Within r²SCAN, Ti2Co2Cu2GaAl [P-4m2] is found to have an E_form of -0.35 eV atom⁻¹.
Within HSE06, In-site Ga (Ga_In) in amorphous In2O3 (average over sites) (remark: this method missed its lab check; a learned potential made the glass; only 3 of 6 sites gave a value) is found to have a vertical trap level above the valence band edge for q = +1 → 0 of 1.99 eV and an EC − Et, vertical transition +1 → 0 of 0.18 eV.
Ba2NiPtO6 [P-3m1, trigonal] was studied in r²SCAN+U + SOC (remark: The undoped crystal's own electrons and holes change the coefficient by 10 μV/K or more up to 10¹⁹ per cm³ at 900 K, and the second set's often at heavier doping and lower temperature too. Those values, of which some even have their sign reversed, hang on the gap, and on giving electrons and holes the same relaxation time. HSE06 gives these bands a gap of 2.47 eV; The holes are so heavy that they may hop rather than move in bands, which the calculation assumes), where its S (undoped, τ ∝ 1/DOS, 600 K) equals -971 μV K⁻¹ and its S (undoped, τ ∝ 1/DOS, 900 K) equals -631 μV K⁻¹.
Within r²SCAN, VNi6Sn [P4/mmm, tetragonal] is found to have a plasma energy of 2.73 eV, a root-mean-square Fermi velocity of 2.35 ×10⁵ m/s, an interconnect figure of merit ρλ of 17.5 ×10⁻¹⁶ Ω m², a plasma frequency along the direction where it is lowest of 2.67 eV, a largest intraband plasma frequency of 2.83 eV and a best-axis ρλ of 16.2 ×10⁻¹⁶ Ω m².
SrTiPt2Al [I-4m2, tetragonal] was studied in r²SCAN, where its density of states N(E) averaged over approximately EF ± 0.2 eV equals 0.963 states/eV per atom.
Within r²SCAN, Li2BaAl2Ge2 [R-3m, rhombohedral] is found to have an average QTAIM atomic volume of Li of 3.6 Å^3, an average QTAIM atomic volume of Ba of 28.6 Å^3, an average QTAIM atomic volume of Al of 16.8 Å^3 and an average QTAIM atomic volume of Ge of 38.2 Å^3.
Within r²SCAN+rVV10, Ga4Sb3As(101) [I-42m, tetragonal] (outermost layer half a layer of Sb, subsurface Ga) is found to have a surface energy per unit area of 0.84 J m-2.
Within r²SCAN, La4RhCu3 [Pmm2, orthorhombic] is found to have a 11 component of the elastic stiffness tensor in Voigt notation of 73.5 GPa, a 12 component of the elastic stiffness tensor in Voigt notation of 43.1 GPa, a 13 component of the elastic stiffness tensor in Voigt notation of 49.5 GPa, a 22 component of the elastic stiffness tensor in Voigt notation of 75.1 GPa, a 23 component of the elastic stiffness tensor in Voigt notation of 52.0 GPa and a 33 component of the elastic stiffness tensor in Voigt notation of 70.1 GPa.
Within r²SCAN+rVV10 with HSE06 band edges, Zn-site Dy (Dy_Zn) in leiteite (ZnAs2O4) (remark: 4f levels left out) is found to have a trap level Et − Ev (+1/0) of 3.48 eV, a trap depth Ec − Et (+1/0) of 1.36 eV, a trap level Et − Ev (0/-1) of 3.63 eV and a trap depth Ec − Et (0/-1) of 1.22 eV.
Within r²SCAN with HSE06 band edges, Sn-site Sb (Sb_Sn) in Tb3CuSnS7 [P63, hexagonal] (remark: 4f levels left out) is found to have a trap level Et − Ev (+1/0) of 1.27 eV, a trap depth Ec − Et (+1/0) of 1.30 eV, a trap level Et − Ev (0/-1) of 1.42 eV and a trap depth Ec − Et (0/-1) of 1.14 eV.
CoPdNi3(11-20) [R3m, rhombohedral] (6.3 Å slab) was studied in PBEsol, where its surface energy per unit area equals 2.31 J m-2.
RbCrSnS4 [Pm] was studied in r²SCAN+rVV10 shifted to the HSE06 gap, where its theoretical absorption edge offset above Eg equals 0.56 eV, its direct optical absorption onset E_onset at 10 μm⁻¹ equals 3.18 eV, its 589 nm absorption coefficient due to k-conserving transitions equals 0.00 per μm and its ideal solar cell efficiency η (thickness L = 0.5 μm, direct absorption) equals 8.7 %.